First-principles data

Q: What does r2SCAN+U+rVV10 give for triclinic tungsten tetrachloride (space group P-1)?
A: The mean net atomic charge of W from Bader analysis is 2.11 e and the mean net atomic charge of Cl from Bader analysis is -0.53 e.